Calculated properties

Crystal	Space group	Functional	Result
monoclinic Re2SCl12	P21/m, #11	r2SCAN+rVV10	mean net atomic charge of Re from Bader analysis 1.73 e; mean net atomic charge of S from Bader analysis 0.98 e; mean net atomic charge of Cl from Bader analysis -0.37 e
Zr3FeIr2Ga2Al	Cm	r2SCAN meta-GGA	mean net atomic charge of Zr from Bader analysis 1.62 e; mean net atomic charge of Fe from Bader analysis -1.05 e; mean net atomic charge of Ir from Bader analysis -2.22 e; mean net atomic charge of Ga from Bader analysis -0.28 e; mean net atomic charge of Al from Bader analysis 1.19 e
Sc4W2Al3C3	C2/c	r2SCAN meta-GGA	mean net atomic charge of Sc from Bader analysis 1.57 e; mean net atomic charge of W from Bader analysis 0.45 e; mean net atomic charge of Al from Bader analysis -0.50 e; mean net atomic charge of C from Bader analysis -1.88 e
GaHPo	Cm	r2SCAN+rVV10	mean net atomic charge of Ga from Bader analysis 0.37 e; mean net atomic charge of H from Bader analysis -0.02 e; mean net atomic charge of Po from Bader analysis -0.36 e
BaAgAl	P21/c	r2SCAN meta-GGA	mean net atomic charge of Ba from Bader analysis 1.19 e; mean net atomic charge of Ag from Bader analysis -1.43 e; mean net atomic charge of Al from Bader analysis 0.24 e
orthorhombic Ti2VPt	Ama2, #40	r2SCAN meta-GGA	mean net atomic charge of Ti from Bader analysis 1.07 e; mean net atomic charge of V from Bader analysis 0.46 e; mean net atomic charge of Pt from Bader analysis -2.60 e
monoclinic VMoPd3	C2/m, #12	r2SCAN meta-GGA	mean net atomic charge of V from Bader analysis 1.12 e; mean net atomic charge of Mo from Bader analysis 0.58 e; mean net atomic charge of Pd from Bader analysis -0.57 e
monoclinic Sr3Pd4In7	C2/m, #12	r2SCAN meta-GGA	mean net atomic charge of Sr from Bader analysis 1.37 e; mean net atomic charge of Pd from Bader analysis -1.02 e; mean net atomic charge of In from Bader analysis 0.00 e
rhombohedral CaHfSb2	R-3m, #166	r2SCAN+rVV10	mean net atomic charge of Ca from Bader analysis 1.39 e; mean net atomic charge of Hf from Bader analysis 1.65 e; mean net atomic charge of Sb from Bader analysis -1.52 e
hexagonal Pd6AlSb2	P-62m, #189	r2SCAN meta-GGA	mean net atomic charge of Pd from Bader analysis -0.48 e; mean net atomic charge of Al from Bader analysis 1.91 e; mean net atomic charge of Sb from Bader analysis 0.49 e
SrOsF6	P-1	r2SCAN meta-GGA	mean net atomic charge of Sr from Bader analysis 1.78 e; mean net atomic charge of Os from Bader analysis 2.34 e; mean net atomic charge of F from Bader analysis -0.69 e
tetragonal YPt3Sn	I4mm, #107	r2SCAN meta-GGA	mean net atomic charge of Y from Bader analysis 1.85 e; mean net atomic charge of Pt from Bader analysis -0.83 e; mean net atomic charge of Sn from Bader analysis 0.63 e
monoclinic Ba5Au4	P21/c, #14	r2SCAN meta-GGA	mean net atomic charge of Ba from Bader analysis 1.14 e; mean net atomic charge of Au from Bader analysis -1.43 e
triclinic C11H15N5OS2	P-1, #2	r2SCAN+rVV10	mean net atomic charge of C from Bader analysis 0.37 e; mean net atomic charge of H from Bader analysis 0.06 e; mean net atomic charge of O from Bader analysis -1.21 e; mean net atomic charge of N from Bader analysis -0.88 e; mean net atomic charge of S from Bader analysis 0.27 e
monoclinic La8PdCu2	C2/m, #12	r2SCAN meta-GGA	mean net atomic charge of La from Bader analysis 0.68 e; mean net atomic charge of Pd from Bader analysis -1.99 e; mean net atomic charge of Cu from Bader analysis -1.71 e
triclinic CsSb2Cl7	P-1, #2	r2SCAN+rVV10	mean net atomic charge of Cs from Bader analysis 0.89 e; mean net atomic charge of Sb from Bader analysis 1.70 e; mean net atomic charge of Cl from Bader analysis -0.61 e